Crystal; Space group; System; Functional; Remark; Result
ScAg₂Al; #225; -; r2SCAN; -; "temperature coefficient of resistance (TCR) at 300 K 0.36 % per K; ρ(77 K) 3.2 μΩ·cm; electrical resistivity ρ at 300 K of a 8 nm wire oriented along the most favourable of the three axes 29 μΩ·cm; current-weighted average electron MFP ⟨ℓ⟩ at 300 K 8.8 nm; Drude relaxation time at 300 K 12 fs; electron thermal conductivity ke at 300 K (WF law) 42 W m-1 K-1"
MgGa₆Sn; #38; -; r2SCAN; -; (ρλ)_max (worst transport axis) 10.8 ×10⁻¹⁶ Ω m²
LiBeAs; #129; electrons; HSE06 with spin–orbit coupling; -; "maximum power factor divided by relaxation time at 300 K 26 ×10¹⁰ W/(m K² s); maximum power factor divided by relaxation time at 600 K 69 ×10¹⁰ W/(m K² s); maximum power factor divided by relaxation time at 900 K 110 ×10¹⁰ W/(m K² s)"
EuH₂; #62; (001)-oriented surface, 3.5 Å film; PBEsol; -; maximum local spin moment 6.592 Bohr magnetons
CaNd₂Os₃Si₉; #65; (110)-oriented surface; r2SCAN; -; surface energy per unit area 1.1 J m⁻²
VIBr₃; #31; -; r2SCAN+U+rVV10; -; "effective valence band density of states (300 K) 2e+20 per cm³; energy separation to the next valence band of the same spin 0.00 eV; energy spacing ΔE between the α- and β-spin valence-band tops 0.66 eV"
TiAg₃; #194; -1% biaxial strain in the (0001) plane; MACE-MPA-0 (machine-learned potential); without LO-TO splitting; maximum zone-center phonon frequency (no LO-TO splitting) 190 1/cm
CaPt2Si2; I4/mmm; -; r2SCAN; -; heat of formation -1.0 eV/atom
CoIr₅; #65; -; r2SCAN; -; "mean Bader effective charge QB of Co 0.60 e; mean Bader effective charge QB of Ir -0.12 e"
LaScMoO₆; #149; holes; r2SCAN with spin–orbit coupling; -; "maximum power factor divided by relaxation time at 300 K 17 ×10¹⁰ W/(m K² s); maximum power factor divided by relaxation time at 600 K 25 ×10¹⁰ W/(m K² s); maximum power factor divided by relaxation time at 900 K 29 ×10¹⁰ W/(m K² s)"
CsHg₅Cl₁₁; #12; -; HSE06; -; calculated Eg (1L) 4.49 eV
Pd8As2Se; C2/m; -; r2SCAN; -; average interband dielectric loss factor ε″ over the 800–2500 nm band 40
K₃Fe₂Cl₈; #2; -; r2SCAN+U+rVV10; -; average volume per atom 28 Å³/atom
BaLa₂Cu; #99; -; PBEsol; -; lowest optical phonon frequency at Γ (imaginary shown as negative) 47.09 1/cm
GeSi3; Pm; Bi substituting for Ge (next to 3 Ge and 1 Si), 1 in 8; PBEsol; -; substitution energy E_sub 1.4 eV
Os₂N; #194; -; PET-OMat-S (machine-learned potential); doubtful: the cell is unstable against strain in DFT; "elastic constant C11 557.7 GPa; elastic constant C12 190.9 GPa; elastic constant C13 295.9 GPa; elastic constant C33 606.9 GPa; elastic constant C44 -95.31 GPa"
La₂Ni₃Sb₄; #115; -; r2SCAN; -; "calculated density 7.72 g/cm^3; energy above the lowest-energy combination of other phases 36 meV/atom; cohesive energy of the solid 4.31 eV/atom; DOS(EF) 0.44 per eV per atom"
CsCeSeF₂; #63; -; r2SCAN+rVV10; -; "mean Bader effective charge QB of Cs 0.89 e; mean Bader effective charge QB of Ce 2.01 e; mean Bader effective charge QB of Se -1.29 e; mean Bader effective charge QB of F -0.80 e"
TiIrPdGa; #119; -; r2SCAN; -; calculated bandgap 0.0 eV
Sr2LuBiO6; P21/c; -; HSE06; -; calculated bandgap 3.7 eV
BaPt4Sn2; I4/mcm; -; r2SCAN; -; D(EF) with spin-orbit interaction 0.47 per eV per atom
Pt₂NbGa; #194; -; r2SCAN; -; heat of formation -0.7 eV/atom
Pt₃Bi₂Se₂; #199; electrons; HSE06 with spin–orbit coupling; -; "thermoelectric power (TEP) at 900 K with doping of 1e+18 per cubic centimetre -11 μV/K; thermoelectric power (TEP) at 900 K with doping of 1e+19 per cubic centimetre -11 μV/K; thermoelectric power (TEP) at 900 K with doping of 1e+20 per cubic centimetre -10 μV/K; thermoelectric power (TEP) at 900 K with doping of 1e+21 per cubic centimetre -5 μV/K"
LaPd₂Sn₂; #12; -; r2SCAN; -; "electron occupation of the 5s subshell per tin atom 1.4; band center ε_5s − EF of occupied Sn states -7.71 eV; electron occupation of the 5p subshell per tin atom 2.8; band center ε_5p − EF of occupied Sn states -2.81 eV"
Nb₁₅W; #65; -; r2SCAN; -; N(EF) 1.29 per eV per atom
SrIr₂GaGe; #129; -; r2SCAN; -; "G-modulus 54.1 GPa; Young modulus 143 GPa; Poisson coefficient 0.32; calculated density 10.9 g/cm^3; K 135 GPa; universal anisotropy factor AU 0.10"
Mg₂CuAu; #225; -; r2SCAN; -; "CIE 1976 lightness 93; CIELAB a* -3; b* 0.00; CIE 1976 a,b chroma 3"
ScMgZnAl; F-43m; -; r2SCAN; -; "real part of the relative permittivity at 633 nm 2.8; imaginary part of the dielectric function at 633 nm 15"
Co3GaAl2; P4/mmm; Cu substituting for Ga, 1 in 4; r2SCAN+rVV10; doubtful: it includes the strain energy of another functional's geometry; substitution energy E_sub 0.9 eV
Y₂Ni₄GeSi₃; #115; -; r2SCAN; -; "reflectance at 450 nm 41 %; reflectance at 550 nm 42 %; reflectance at 633 nm 53 %; reflectance at 650 nm 54 %"
TiIr; #63; -; r2SCAN; -; net spin moment 0.0 μ_B/atom
YZrRh; #189; -; r2SCAN; -; heat of formation -0.6 eV/atom